formula & symmetry & theory & result \\
\hline
Zn$_{4}$V$_{2}$O$_{9}$ & P2$_{1}$, #4 & HSE & unit-cell volume (Z = 4) 732.0 Å³ \\
FeIr & P$\bar{6}$m2, #187 & r²SCAN & unit cell volume 26.48 Å³; number of formula units Z 1 \\
FePt5 & P4/mmm & MACE-MPA-0 (machine-learned potential) & volume of the conventional unit cell (Z = 1) 91.11 Å³ \\
BaGaPbH & P3m1 & r2SCAN+rVV10 & conventional cell volume (Z = 1) 98.56 Å³ \\
InCu7O4 & C2/m & r²SCAN & volume of the unit cell (Z = 2) 341.5 Å³ \\
2H-WSSe & P63mc & r2SCAN+D3(BJ) & volume of the conventional unit cell 115.0 Å³; number of formula units Z 2 \\
BaMn$_{2}$Sb$_{2}$ & I4/mmm, #139 & r2SCAN+rVV10 & unit cell volume 276.6 Å³; number of atoms in the cell 10; volume per atom 27.66 Å³ \\
HfZrSe$_{2}$H$_{4}$ & Pm, #6 & GGA-PBEsol & cell volume (8 atoms) 94.18 Å³ \\
Ti$_{3}$GaN & R$\bar{3}$m, #166 & GGA-PBEsol & volume of the unit cell (hexagonal axes, 15 atoms) 201.7 Å³ \\
GeCl$_{2}$ & P$\bar{3}$m1, #164 & r2SCAN+D4 & volume of the conventional unit cell (3 atoms) 77.73 Å³; volume per atom 25.91 Å³ \\
gamma-GaSe & - & r2SCAN+D4 & unit cell volume (hexagonal axes, 12 atoms) 295.8 Å³; volume per atom 24.65 Å³ \\
Cs2Ag4Cl4IBr & Pm & GGA-PBEsol & conventional cell volume 372.5 Å³; number of atoms in the cell 12; volume per atom 31.05 Å³ \\
Hf$_{2}$FeNi$_{9}$ & P4/mmm, #123 & HSE & unit cell volume 146.1 Å³; number of atoms in the cell 12 \\
InCdBiCl6 & P312 & HSE & cell volume V (Z = 1) 297.8 Å³; volume per atom 33.09 Å³ \\
La$_{2}$AgRuO$_{6}$ & P2$_{1}$/c, #14 & r²SCAN & unit cell volume 276.2 Å³; number of formula units Z 2 \\
In4Al2PBi5 & P3m1 & GGA-PBEsol & cell volume 404.0 Å³; number of formula units Z 1 \\